First-principles data

We ran r²SCAN on RaBaSn2O6 (space group Fm-3m) and found that its density is 8.06 g/cm³, its energy above competing phases is 2 meV/atom and its cohesive energy is 5.12 eV/atom.
When NaIrPdZn3 (space group P-6m2) is calculated with r²SCAN, the net magnetic moment is 0.0 μB/atom.
We ran WC on half-Heusler ScPtSb and found that its volume is 21 Å³/atom.
We ran r²SCAN on Ba2ZrS4 (space group I4/mmm) and found that its static dielectric constant is 41.
We ran derived from HSE06 and from the Bethe-Salpeter equation (on r²SCAN's bands) on CsBi(SO4)2 (space group P-3) and found that its photon energy of the lowest singlet exciton, which lies its binding energy below the least direct gap in HSE06 is 4.60 eV.
We ran HSE on NaTl2GaF6 (space group Fm-3m) and found that its calculated band gap is 5.7 eV.
When Hf3GeB5 (space group P-6m2) is calculated with GGA-PBE, the shear modulus is 159 GPa and the Young's modulus is 378 GPa.
We ran r²SCAN on Sr3PtPb (space group Pnma) and found that its volume is 37 Å³/atom.